Calculations on BeAlB in F-43m with HSE06+SOC yield an intrinsic σ/τ at 300 K of 0.042 ×10¹⁸ per Ω m s, an intrinsic σ/τ at 600 K of 1.1 ×10¹⁸ per Ω m s and an intrinsic σ/τ at 900 K of 4.1 ×10¹⁸ per Ω m s.
Calculations on AcLaTl2S4 in P2/m with PBEsol (remark: doubtful) yield a conduction-band effective mass of 1.42 m_0.
With r²SCAN, we obtain for CuZn2GaSe4 in I-4 a K0 of 68 GPa.
Calculations on Mg4Sb2N in I4/mmm with r²SCAN yield a volume-normalised absorption cross-section of a small spherical particle in water over 400–700 nm of 6.9 μm²/μm³ and a volume-normalised absorption cross-section of a small spherical particle in water over 700–1350 nm of 17 μm²/μm³.
Calculations on Sc4GaSiN2 in P-6m2 with r²SCAN yield an average volume per atom of 15.4 Å3/atom.
With r²SCAN, we obtain for AgInP2SeS5 in P1 a reciprocal of the direction-averaged inverse hole effective mass of 1.037 m_0.
With r2SCAN+rVV10, we obtain for C2/m Ta2Te3(20-1) on Fm-3m PbTe(100) a shortest nearest-neighbour distance across the interface of 3.56 Å and an interface dipole potential of 0.23 eV.
Calculations on FeMg2Al3Ga3 in P-62m with r²SCAN yield an E_f of 0.07 eV per atom.
Calculations on the (001) surface of Al4GeTe in P4/nmm with r2SCAN+rVV10 yield a surface energy σ of 0.19 J/m².
With r²SCAN, we obtain for the (211) face of SiC (carborundum) in Pa-3 a vacuum work function of 4.85 eV. Experiment gives SiC (phase not stated) a work function of 3.5 eV (effective Richardson value, thermionic emission).
Calculations on In2Se (diindium selenide) in P-3m1 with LDA yield an average volume per atom of 25.0 Å3/atom.
Calculations on Cd2FeGeO4 in P1 with r2SCAN+U yield a mean local plus induced spin moment per Fe atom of 4 μ_B.
With HSE06+SOC, we obtain for InGaTe3 in Cc an intrinsic carrier concentration ni at T = 600 K of 4.2e+14 per cm³ and an intrinsic carrier concentration ni at T = 900 K of 4.4e+16 per cm³.
Calculations on Y3VO5(OH)3 in P21/m (calculated at 300 K) with r2SCAN+U yield a cubic anharmonic force as a percentage of the harmonic force at classical thermal displacements of 17.
Calculations on AgAs3 in R-3m with r2SCAN+rVV10 yield a density ρ of 7.13 g/cc, an energy above the convex hull of competing phases of 183 meV/atom, a cohesion energy of 2.90 eV per atom and a total DOS at the Fermi energy of 0.42 per eV per atom.
With r2SCAN+DMFT at 600 K with a fixed double counting, paramagnetic, with an assumed rate for phonons, we obtain for TbMoFe11 in Imm2 an electrical resistivity at 600 K from dynamical mean-field theory of 89 micro-ohm cm.